Computed values

With DFT-HSE06, we obtain for the (001) surface of TiV2Si6 (C222) (19.1 Å film) a calculated band gap Eg of 0.00 eV. Calculations on the Sc-Mg-Ni compound Sc2Mg2Ni (I4/mmm, #139) with DFT-r2SCAN yield a calculated band gap Eg of 0.00 eV. With DFT-HSE06, we obtain for the Sr-Ni-Sn compound SrNiSn (C2/m, #12) a calculated band gap Eg of 0.00 eV. With DFT-PBEsol, we obtain for Ir3CuAl6 (P3m1) (+1% biaxial strain in the (0001) plane) a calculated band gap Eg of 0.00 eV. With HISS, we obtain for PbN3Cl (P21/m, #11) (under uniaxial strain of +1.6% in the [001] direction) a calculated band gap Eg of 4.15 eV. Calculations on CaNiCN (100) (P4/nmm, #129) (8.6 Å thin film) with DFT-HSE06 yield a calculated band gap Eg of 0.00 eV. With DFT-r2SCAN, we obtain for Lu2WO6 (lutetium tungsten oxide) (P2/c, #13) a calculated band gap Eg of 3.54 eV. Calculations on Ti2OSe2 (I4/mmm, #139) with HSE06+D3 yield a calculated band gap Eg of 0.81 eV. Calculations on Ca3N (calcium nitride) (P-3m1, #164) with DFT-PBEsol yield a calculated band gap Eg of 0.00 eV. Calculations on SrPtSnGe2 (I4mm) with DFT-HSE06 yield a calculated band gap Eg of 0.00 eV. With HSE06+D3(BJ), we obtain for TiSSe (R-3m, #166) a calculated band gap Eg of 0.00 eV. Calculations on LaReSi2 (lanthanum rhenium silicide) (Cmcm, #63) (at the lattice parameters of LaMnSi2) with HSE12s yield a calculated band gap Eg of 0.00 eV. Calculations on RbLi2BiBr3Cl3 (P1) (-0.5% biaxial strain in the (100) plane) with GW (G₀W₀@r2SCAN) yield a calculated band gap Eg of 5.73 eV. Calculations on YNi2SbO6 (R3, #146) with DFT-HSE06 yield a calculated band gap Eg of 4.22 eV. Calculations on Ba3Hf3Si2O13 (P-62m, #189) with DFT-HSE06 yield a calculated band gap Eg of 5.99 eV. With DFT-HSE06, we obtain for ScB12C2 (Imma) a calculated band gap Eg of 0.00 eV. With DFT-HSE06, we obtain for Ba2NdRuO6 (Fm-3m) (remark: 4f levels left out) a calculated band gap Eg of 2.25 eV. With DFT-HSE06, we obtain for a random alloy of Lu0.5Dy1.5O3 (Ia-3) (remark: 4f levels left out) a calculated band gap Eg of 5.43 eV. Calculations on AlGeTe3 (C2/m, #12) with GW (G₀W₀@r2SCAN) yield a calculated band gap Eg of 1.85 eV. Calculations on cubic double perovskite Sr2AlTaO6 with r2SCAN+D3(BJ) yield a calculated band gap Eg of 4.20 eV. Calculations on Ni3Te4 (nickel telluride) (R-3m, #166) with PBEsol+DMFT yield a calculated band gap Eg of 0.00 eV. With r2SCAN+SOC, we obtain for Cu2HgGeS2Te2 (Fmm2, #42) ((010) plane strained biaxially by +1.6%, remaining dimensions unchanged) a calculated band gap Eg of 0.00 eV. With HLE16, we obtain for Cu2B2S3Se (Pc) (-1.5% uniaxial strain along [100]) a calculated band gap Eg of 2.77 eV. Calculations on Tl2PbZnF6 (R-3) with DFT-HSE06 yield a calculated band gap Eg of 4.77 eV.